Calculated properties

1. Zr₂IrSi₂ (zirconium iridium silicide) (space group Immm): DFT-r2SCAN mean Bader atomic volume of zirconium 14.3 Å³, mean Bader atomic volume of iridium 23.8 Å³, mean Bader atomic volume of silicon 15.6 Å³
2. Ba₃In₂Ge₃ (barium indium germanide) (space group Cmcm): DFT-r2SCAN mean Bader atomic volume of barium 30.4 Å³, mean Bader atomic volume of indium 27.0 Å³, mean Bader atomic volume of germanium 34.4 Å³
3. HfAgB (space group P-3m1): DFT-r2SCAN mean Bader atomic volume of hafnium 14.2 Å³, mean Bader atomic volume of silver 20.8 Å³, mean Bader atomic volume of boron 9.2 Å³
4. SrNiO₃ (strontium nickel oxide) (space group Pm3̄m): r²SCAN+U mean Bader atomic volume of strontium 15.0 Å³, mean Bader atomic volume of nickel 7.0 Å³, mean Bader atomic volume of oxygen 11.4 Å³
5. MgMn₃TiO₈ (magnesium manganese titanium oxide) (space group Cm): r²SCAN+U mean Bader atomic volume of magnesium 5.4 Å³, mean Bader atomic volume of manganese 7.6 Å³, mean Bader atomic volume of titanium 6.8 Å³, mean Bader atomic volume of oxygen 14.0 Å³
6. NaTl₂F₇ (sodium thallium fluoride) (space group R3̄m): DFT-r2SCAN mean Bader atomic volume of sodium 8.4 Å³, mean Bader atomic volume of thallium 14.2 Å³, mean Bader atomic volume of fluorine 14.3 Å³
7. VCrFe14 (space group Cmmm): DFT-r2SCAN mean Bader atomic volume of vanadium 10.1 Å³, mean Bader atomic volume of chromium 11.2 Å³, mean Bader atomic volume of iron 12.0 Å³
8. Ti₂CoNi₉ intermetallic (space group P4/mmm): DFT-r2SCAN mean Bader atomic volume of titanium 8.8 Å³, mean Bader atomic volume of cobalt 10.5 Å³, mean Bader atomic volume of nickel 11.8 Å³
9. Ag₂CuBrCl₂ (space group Cmc2₁): r²SCAN+rVV10 mean Bader atomic volume of silver 20.4 Å³, mean Bader atomic volume of copper 13.2 Å³, mean Bader atomic volume of bromine 29.0 Å³, mean Bader atomic volume of chlorine 26.3 Å³
10. C11H9FN2O3 (space group P-1): r²SCAN+rVV10 mean Bader atomic volume of carbon 8.8 Å³, mean Bader atomic volume of hydrogen 5.6 Å³, mean Bader atomic volume of oxygen 15.3 Å³, mean Bader atomic volume of nitrogen 15.6 Å³, mean Bader atomic volume of fluorine 16.1 Å³
11. ScSAt (space group Pmmn): r²SCAN+rVV10 mean Bader atomic volume of scandium 10.6 Å³, mean Bader atomic volume of sulfur 29.5 Å³, mean Bader atomic volume of astatine 52.2 Å³
12. Ba₂BSe₄ (space group P2₁/m): r²SCAN+rVV10 mean Bader atomic volume of barium 26.6 Å³, mean Bader atomic volume of boron 7.4 Å³, mean Bader atomic volume of selenium 32.8 Å³
13. CaLa₂HfAs₄ (calcium lanthanum hafnium arsenide) (space group P2/m): r²SCAN+rVV10 mean Bader atomic volume of calcium 13.4 Å³, mean Bader atomic volume of lanthanum 22.4 Å³, mean Bader atomic volume of hafnium 15.4 Å³, mean Bader atomic volume of arsenic 32.9 Å³
14. Ba₃ScIr₂O₉ (barium scandium iridium oxide) (space group P3̄m1): DFT-r2SCAN mean Bader atomic volume of barium 20.9 Å³, mean Bader atomic volume of scandium 8.2 Å³, mean Bader atomic volume of iridium 11.4 Å³, mean Bader atomic volume of oxygen 11.8 Å³
15. Ba₂Sr₄Bi₃O₂ (barium strontium bismuth oxide) (space group I4/mmm): r²SCAN+rVV10 mean Bader atomic volume of barium 30.7 Å³, mean Bader atomic volume of strontium 20.1 Å³, mean Bader atomic volume of bismuth 58.4 Å³, mean Bader atomic volume of oxygen 19.5 Å³
16. NbNi₂Ir intermetallic (space group Cmcm): DFT-r2SCAN mean Bader atomic volume of niobium 11.8 Å³, mean Bader atomic volume of nickel 11.3 Å³, mean Bader atomic volume of iridium 17.8 Å³
17. Hf₅NbRu₄ intermetallic (space group P4/mmm): DFT-r2SCAN mean Bader atomic volume of hafnium 13.7 Å³, mean Bader atomic volume of niobium 21.6 Å³, mean Bader atomic volume of ruthenium 21.2 Å³
18. Ag₅SbO₄ (space group C2/m): DFT-r2SCAN mean Bader atomic volume of silver 17.2 Å³, mean Bader atomic volume of antimony 9.2 Å³, mean Bader atomic volume of oxygen 11.6 Å³
19. gamma-FeSi₂: DFT-r2SCAN mean Bader atomic volume of iron 12.8 Å³, mean Bader atomic volume of silicon 12.9 Å³
20. FrBaVSe₄ (francium barium vanadium selenide) (space group P2₁/m): r²SCAN+rVV10 mean Bader atomic volume of francium 42.6 Å³, mean Bader atomic volume of barium 27.4 Å³, mean Bader atomic volume of vanadium 10.6 Å³, mean Bader atomic volume of selenium 38.1 Å³
21. LaSn2S4 (space group Cmcm): r²SCAN+rVV10 mean Bader atomic volume of lanthanum 21.6 Å³, mean Bader atomic volume of tin 19.2 Å³, mean Bader atomic volume of sulfur 27.5 Å³
22. FeRh₁₄Cu intermetallic (space group Amm2): DFT-r2SCAN mean Bader atomic volume of iron 10.1 Å³, mean Bader atomic volume of rhodium 14.0 Å³, mean Bader atomic volume of copper 10.8 Å³
23. Ca₃Fe₂Ge₇ (calcium iron germanide) (space group Cmmm): DFT-r2SCAN mean Bader atomic volume of calcium 13.5 Å³, mean Bader atomic volume of iron 14.7 Å³, mean Bader atomic volume of germanium 23.2 Å³
24. ordered Mg₀.₇₅Cd₀.₂₅I₂ (space group R3̄m): r²SCAN+rVV10 mean Bader atomic volume of magnesium 6.5 Å³, mean Bader atomic volume of cadmium 18.3 Å³, mean Bader atomic volume of iodine 47.3 Å³